* Mo<sub>3</sub>Sb (Pm-3n, No. 223): HSE06 D(E) averaged from about 0.2 eV below to about 0.2 eV above E<sub>F</sub> 0.524 states/eV per atom, shear modulus (VRH average) 116.6 GPa, Young's modulus (Voigt–Reuss–Hill average) 302.9 GPa, stiffness matrix element C11 447.9 GPa, stiffness matrix element C12 152.2 GPa, stiffness matrix element C44 99.43 GPa
* Zr<sub>2</sub>FeP<sub>2</sub> (C2/m, No. 12): r2SCAN volume per atom 16 A^3/atom
* Y<sub>0.5</sub>La<sub>0.5</sub>AlO<sub>3</sub>/SrTiO<sub>3</sub> on LaAlO<sub>3</sub>(001): a dielectric-dependent hybrid + SOC (remark: this method failed a lab check: barrier for electrons) conduction band step from Y0.5La0.5AlO3 to SrTiO3 -2.62 eV
* SrTe<sub>2</sub> (I4/mcm, No. 140): r2SCAN+rVV10 principal EFG component V<sub>zz</sub> at the Sr site 0.21 ×10²¹ V/m², η<sub>Q</sub>(Sr) 0.00, Sr quadrupolar coupling magnitude 1.57 MHz, highest nuclear quadrupole resonance frequency of strontium 0.261 MHz, principal EFG component V<sub>zz</sub> at the Te site 75.8 ×10²¹ V/m², η<sub>Q</sub>(Te) 0.10
* Ca5Pd4Pt (P4/mmm): r2SCAN resistivity–mean free path product along the worst axis 24.5 ×10⁻¹⁶ Ω m²
* Cs3SO4Br (P-43m): MGGAC computed energy band gap 4.6 eV
* juangodoyite Na<sub>2</sub>Cu(CO<sub>3</sub>)<sub>2</sub> (P2<sub>1</sub>/c, No. 14): r2SCAN lattice vibrational free energy at 50 K 95 meV/atom, lattice vibrational free energy at 100 K 93 meV/atom, lattice vibrational free energy at 200 K 84 meV/atom, lattice vibrational free energy at 298 K 67 meV/atom, lattice vibrational free energy at 600 K -15 meV/atom, lattice vibrational free energy at 1000 K -173 meV/atom
* Ba<sub>3</sub>Rh<sub>3</sub>In (Cmcm, No. 63): r2SCAN barium 5d density of states at the Fermi energy per eV per barium atom 0.34, rhodium 4d density of states at the Fermi energy per eV per rhodium atom 0.55, indium 5s density of states at the Fermi energy per eV per indium atom 0.081, indium 5p density of states at the Fermi energy per eV per indium atom 0.42
* C<sub>13</sub>H<sub>17</sub>ClN<sub>4</sub>O<sub>3</sub> (P-1, No. 2): r2SCAN+rVV10 shifted to the HSE06 gap long-wavelength index of refraction 1.80, optical permittivity ε<sub>opt</sub> 3.23, refractive index n (λ = 589 nm) 1.87, Δn (long-wavelength limit) 0.380, optical anisotropy Δn (589 nm) 0.501, Abbe number (ν<sub>d</sub>) 11
* LaRh<sub>2</sub>P<sub>2</sub>(100) surface (I4/mmm, No. 139), 6.2 Å film: PBEsol D(E) averaged from about 0.2 eV below to about 0.2 eV above E<sub>F</sub> 0.856 states/eV per atom
* ZnTe (F-43m): HSE06 Debye temperature 227 K; vs experiment: Debye temperature = 225 K (cubic, single crystal)
* Cu2CdSiTeS3 (Cm): r2SCAN (remark: signs depend on the cell's orientation) Pockels coefficient r<sub>51</sub> -2.82 pm/V, Pockels coefficient r<sub>13</sub> -2.05 pm/V, Pockels coefficient r<sub>11</sub> -1.62 pm/V, Pockels coefficient r<sub>31</sub> -1.19 pm/V, Pockels coefficient r<sub>53</sub> -1.14 pm/V, Pockels coefficient r<sub>33</sub> -0.70 pm/V
* Al<sub>0.75</sub>Ga<sub>0.25</sub>As<sub>0.1875</sub>P<sub>0.625</sub>Sb<sub>0.1875</sub>/Ge<sub>0.875</sub>Si<sub>0.125</sub> on GaAs(110): HSE06 + SOC valence band step from Ge0.875Si0.125 to Al0.75Ga0.25As0.1875P0.625Sb0.1875 -0.934 eV, computed E<sub>g</sub>(Al<sub>0.75</sub>Ga<sub>0.25</sub>As<sub>0.1875</sub>P<sub>0.625</sub>Sb<sub>0.1875</sub>) 1.690 eV, computed E<sub>g</sub>(Ge0.875Si0.125) 0.764 eV
* YBiIrO6 (P-31c): r2SCAN principal EFG component V<sub>zz</sub> at the Y site 6.97 ×10²¹ V/m², η<sub>Q</sub>(Y) 0.00, η<sub>Q</sub>(Bi) 0.00
* rutile IrO<sub>2</sub> (100) deposited on perovskite YCrO<sub>3</sub> (100), coincidence cell 2: r2SCAN+rVV10 with HSE06 band edges (remark: this method failed a lab check: a barrier's change between two metals on one substrate) barrier height Φ<sub>Bn</sub> 2.39 eV, barrier height Φ<sub>Bp</sub> 2.04 eV
* CaHgO<sub>2</sub> (R-3m, No. 166): r2SCAN conduction-band effective mass parallel to the ab plane 1.1 mₑ, conduction-band effective mass along c 0.33 mₑ
* orthorhombic PbZrO<sub>3</sub> (001) on orthorhombic BaTiO<sub>3</sub> (010): r2SCAN+rVV10 work of separation 1.21 J m-2, shortest nearest-neighbour distance across the interface 2.10 angstrom, dipole potential step across the interface 0.84 eV
* BaPdSbO6 (P312), neutral H interstitial, 27-atom cell, from the pure elements: BLYP (remark: doubtful: it includes the strain energy of another functional's geometry) ΔE<sub>f</sub> -1.5 eV
* xenotime-type HoAsO<sub>4</sub>, at 600 K: r2SCAN median mean free path of heat-carrying phonons 24 nm, median group velocity of heat-carrying phonons 3.1 km/s, τ<sub>median</sub> of heat-conducting phonons 7.2 ps
* CuIn<sub>3</sub>Sb<sub>2</sub>Te<sub>2</sub> (P-4m2, No. 115): HSE06 computed min. direct gap 0.56 eV, computed band gap with SOC 0.31 eV
* Ca6PuO8 (Fm-3m): r2SCAN net spin moment 0.3 μB/atom
* MoFeNiPt (I-4m2, No. 119): r2SCAN principal EFG component V<sub>zz</sub> at the Ni site -1.60 ×10²¹ V/m², η<sub>Q</sub>(Ni) 0.00, Ni quadrupolar coupling magnitude 6.27 MHz, highest nuclear quadrupole resonance frequency of nickel 3.13 MHz
* Ni<sub>4</sub>PtCu<sub>15</sub> (P4/mmm, No. 123): r2SCAN volume per atom 11 A^3/atom
* Fe<sub>6</sub>ZnInN<sub>2</sub> (R-3m, No. 166): r2SCAN n(In 5p) per atom summed over filled states 2.8, barycentre of the filled part of the In 5p band referenced to the Fermi energy -3.83 eV, n(N 2p) per atom summed over filled states 4.3, barycentre of the filled part of the N 2p band referenced to the Fermi energy -6.94 eV
* RbOH·H<sub>2</sub>O (Cmc2<sub>1</sub>, No. 36), holes: r2SCAN + SOC (remark: The holes are so heavy that they may hop rather than move in bands, which the calculation assumes) thermoelectric power (TEP) at 900 K with doping of 1e+18 per cubic centimetre 934 μV K⁻¹, thermoelectric power (TEP) at 900 K with doping of 1e+19 per cubic centimetre 736 μV K⁻¹, thermoelectric power (TEP) at 900 K with doping of 1e+20 per cubic centimetre 537 μV K⁻¹, thermoelectric power (TEP) at 900 K with doping of 1e+21 per cubic centimetre 338 μV K⁻¹
* Ba2TiGe2O8 (P4bm): r2SCAN strongest infrared line wavenumber 743 cm⁻¹, IR intensity of the most intense mode 1849 km/mol, total IR intensity 8787 km/mol, largest ω<sub>LO</sub> among the polar modes 935 cm⁻¹
* La<sub>2</sub>(C<sub>3</sub>H<sub>2</sub>O<sub>6</sub>)<sub>3</sub>·6H<sub>2</sub>O (R32, No. 155): HSE06 computed min. direct gap 5.85 eV, computed band gap with SOC 5.85 eV
* MgPtNpO<sub>6</sub> (P-31c, No. 163): HSE06 computed energy band gap 3.1 eV
* GaP (F-43m, No. 216), V<sub>P</sub>-mediated S<sub>P</sub> diffusion, zinc-blende, charge state +2: HSE06 (remark: The guest and the vacancy have formal charges of one sign, so they may repel, and be kept together only by the definition) barrier to long-range migration in three dimensions 2.67 eV, maximum E<sub>saddle</sub> among steps that move the dopant 2.08 eV
* NaEu(C<sub>2</sub>O<sub>4</sub>)(SO<sub>3</sub>)·3H<sub>2</sub>O (P-1, No. 2): r2SCAN+rVV10 Eu magnetic moment 6.01 Bohr magnetons
* Na<sub>2</sub>Pt(BO<sub>3</sub>)<sub>2</sub> (R-3, No. 148): r2SCAN + SOC spin splitting of the valence band 0.00 meV, spin-splitting coefficient α<sub>VB</sub> 0.00 eV Å, conduction-band spin splitting Δ<sub>c</sub> 0.00 meV, conduction band spin splitting parameter α<sub>c</sub> 0.00 eV Å
* Sr<sub>3</sub>Ca<sub>4</sub>Ag<sub>4</sub> (Immm, No. 71): r2SCAN (remark: metallic, and in good metals electrons carry most of the heat) bulk modulus divided by modulus of rigidity 2.69, longitudinal speed of sound 3.21 km/s, transverse speed of sound 1.60 km/s, average sound velocity 1.80 km/s, Debye temperature 167 K, lower limit of lattice thermal conductivity 0.35 W m⁻¹ K⁻¹